Simulation summary

Pd5Au2Cu [No. 139], Cu_Au (q = 0) defect, 32-atom cell / HSE06 / density of states within about 0.4 eV of the Fermi level: 0.535 states/eV per atom
NiSeO4 [No. 63] / r2SCAN+U / elastic constant (C44): 60.0 GPa / elastic constant (C55): 52.8 GPa / elastic constant (C66): 44.5 GPa
NaY2RuO6 [P21/c] / r²SCAN / energy above hull: 12 meV/atom / cohesive energy: 5.92 eV/atom / density: 5.45 g/cm³
Ag4Au3Ge [No. 71] / r²SCAN / states at the Fermi level per eV per atom of its element (Ag 4d): 0.052 / states at the Fermi level per eV per atom of its element (Au 5d): 0.087 / states at the Fermi level per eV per atom of its element (Ge 4s): 0.088 / states at the Fermi level per eV per atom of its element (Ge 4p): 0.64